First-principles data

Calculations on a neutral missing O atom (site 3 of 3) in a sheet of MnTeMoO<sub>6</sub> (36-atom simulation cell) with GGA-PBEsol (remark: doubtful) yield a valence band maximum below the vacuum level of 5.6 eV. With r²SCAN, we obtain for V2Rh3Pd3 in Pmmm a per-atom electron population of the occupied V(3d) states of 3.7, a vanadium 3d band centre (filled states only, Fermi level at zero) of -2.24 eV, a per-atom electron population of the occupied Rh(4d) states of 8.2, a rhodium 4d band centre (filled states only, Fermi level at zero) of -2.90 eV, a per-atom electron population of the occupied Pd(4d) states of 9.2 and a palladium 4d band centre (filled states only, Fermi level at zero) of -3.60 eV. With r²SCAN + spin-orbit coupling, we obtain for C<sub>25</sub>H<sub>27</sub>N<sub>3</sub>O<sub>4</sub> in No. 1 a spin-orbit-induced spin splitting in the valence band of 0.00 meV and a conduction-band spin splitting of 0.00 meV. Calculations on CrNi<sub>5</sub>Rh<sub>6</sub> in No. 65 with HSE yield a theoretical bandgap of 0.0 eV. Calculations on TlAgHgBr<sub>4</sub> in No. 11 with r²SCAN+rVV10 yield a NN Hg–Br separation of 2.55 Å, a NN Ag–Br separation of 2.57 Å and a NN Tl–Br separation of 3.27 Å. With r²SCAN, we obtain for Zr<sub>4</sub>MnBi<sub>2</sub> in No. 140 a per-atom electron population of the occupied Zr(4d) states of 3.1, a zirconium 4d band centre (filled states only, Fermi level at zero) of -1.72 eV, a per-atom electron population of the occupied Mn(3d) states of 5.7, a manganese 3d band centre (filled states only, Fermi level at zero) of -2.39 eV, a per-atom electron population of the occupied Bi(6s) states of 1.7 and a bismuth 6s band centre (filled states only, Fermi level at zero) of -11.07 eV. With r²SCAN, we obtain for GdVO4 in I41/a a theoretical direct band gap of 3.26 eV. Calculations on In2Ga2AlSb5 in R3m with GGA-PBEsol yield a lowest optical-branch frequency at the BZ center (negative for an imaginary mode) of 26.45 cm^-1, a mean κ<sub>lat</sub> (T = 300 K) of 10.31 W/(m·K), an in-plane (⊥ c) lattice thermal conductivity at room temperature of 11.44 W/(m·K) and a mean κ<sub>lat</sub> of the monoisotopic crystal at room temperature of 10.41 W/(m·K).